Calculations on chalcopyrite zinc silicon arsenide with the Wannier-Mott model (on r2SCAN's masses and permittivity) (remark: by the Wannier-Mott model) yield a calculated exciton binding energy included in the optical gap of 0.01 eV.